Crystal & Symmetry & Functional & Remark & Result \\
\hline
CuOSc$_{3}$ & Cmcm & DFT-r2SCAN & - & maximum phonon frequency 386 1/cm; mean vibrational frequency 220 1/cm; Debye temperature Θ$_{D}$ based on the mean phonon frequency ⟨ω⟩ 423 K; largest gap in the vibrational density of states (VDOS) 0 1/cm; zero-point vibrational energy 41.0 meV per atom; specific heat capacity at constant volume c$_{V}$ (T = 298 K) 0.524 J/g·K \\
Ca$_{3}$Pd$_{2}$ & R$\bar{3}$ & DFT-r2SCAN & - & maximum phonon frequency 216 1/cm; mean vibrational frequency 123 1/cm; Debye temperature Θ$_{D}$ based on the mean phonon frequency ⟨ω⟩ 236 K; largest gap in the vibrational density of states (VDOS) 8 1/cm; zero-point vibrational energy 22.9 meV per atom; specific heat capacity at constant volume c$_{V}$ (T = 298 K) 0.362 J/g·K \\
NaP$_{2}$ & C2/m & DFT-r2SCAN & - & maximum phonon frequency 504 1/cm; highest LO phonon frequency at Γ 504 1/cm; mean vibrational frequency 230 1/cm; Debye temperature Θ$_{D}$ based on the mean phonon frequency ⟨ω⟩ 441 K; largest gap in the vibrational density of states (VDOS) 143 1/cm; zero-point vibrational energy 42.7 meV per atom \\
Ca$_{3}$O$_{12}$SrTi$_{4}$ & Pm & DFT-r2SCAN & - & maximum phonon frequency 821 1/cm; highest LO phonon frequency at Γ 820 1/cm; mean vibrational frequency 339 1/cm; Debye temperature Θ$_{D}$ based on the mean phonon frequency ⟨ω⟩ 650 K; largest gap in the vibrational density of states (VDOS) 170 1/cm; zero-point vibrational energy 63.0 meV per atom \\
MnO$_{3}$S & R$\bar{3}$ & r2SCAN+U & - & maximum phonon frequency 986 1/cm; highest LO phonon frequency at Γ 986 1/cm; mean vibrational frequency 404 1/cm; Debye temperature Θ$_{D}$ based on the mean phonon frequency ⟨ω⟩ 775 K; largest gap in the vibrational density of states (VDOS) 206 1/cm; zero-point vibrational energy 75.1 meV per atom \\
Sn$_{2}$H$_{3}$CPO$_{3}$Cl$_{2}$ & P$\bar{1}$ & r2SCAN+rVV10 & - & maximum phonon frequency 3135 1/cm; mean vibrational frequency 666 1/cm; Debye temperature Θ$_{D}$ based on the mean phonon frequency ⟨ω⟩ 1278 K; largest gap in the vibrational density of states (VDOS) 1590 1/cm; zero-point vibrational energy 123.9 meV per atom; specific heat capacity at constant volume c$_{V}$ (T = 298 K) 0.478 J/g·K \\
Ba2PdO3 & Immm & DFT-r2SCAN & has imaginary modes; may be too low, without LO-TO splitting & maximum phonon frequency 660 1/cm \\
Pb2CdO2Cl2 & C2/m & r2SCAN+rVV10 & - & maximum phonon frequency 522 1/cm; highest LO phonon frequency at Γ 522 1/cm; mean vibrational frequency 186 1/cm; Debye temperature Θ$_{D}$ based on the mean phonon frequency ⟨ω⟩ 357 K; largest gap in the vibrational density of states (VDOS) 80 1/cm; zero-point vibrational energy 34.6 meV per atom \\
Mg$_{30}$NiO$_{32}$V & P4/mmm & r2SCAN+U & - & maximum phonon frequency 697 1/cm; highest LO phonon frequency at Γ 695 1/cm; mean vibrational frequency 397 1/cm; Debye temperature Θ$_{D}$ based on the mean phonon frequency ⟨ω⟩ 762 K; largest gap in the vibrational density of states (VDOS) 0 1/cm; zero-point vibrational energy 73.9 meV per atom \\
C$_{12}$H$_{8}$MnN$_{2}$O$_{4}$ & C2/c & r2SCAN+rVV10 & - & maximum phonon frequency 3251 1/cm; mean vibrational frequency 1019 1/cm; Debye temperature Θ$_{D}$ based on the mean phonon frequency ⟨ω⟩ 1955 K; largest gap in the vibrational density of states (VDOS) 1512 1/cm; zero-point vibrational energy 189.5 meV per atom; specific heat capacity at constant volume c$_{V}$ (T = 298 K) 0.916 J/g·K \\
SrB2C2 & I4/mcm & DFT-r2SCAN & - & maximum phonon frequency 1259 1/cm; mean vibrational frequency 592 1/cm; Debye temperature Θ$_{D}$ based on the mean phonon frequency ⟨ω⟩ 1136 K; largest gap in the vibrational density of states (VDOS) 27 1/cm; zero-point vibrational energy 110.1 meV per atom; specific heat capacity at constant volume c$_{V}$ (T = 298 K) 0.521 J/g·K \\
O$_{24}$P$_{6}$Sn$_{3}$W & R3 & DFT-r2SCAN & - & maximum phonon frequency 1289 1/cm; highest LO phonon frequency at Γ 1289 1/cm; mean vibrational frequency 509 1/cm; Debye temperature Θ$_{D}$ based on the mean phonon frequency ⟨ω⟩ 976 K; largest gap in the vibrational density of states (VDOS) 207 1/cm; zero-point vibrational energy 94.6 meV per atom \\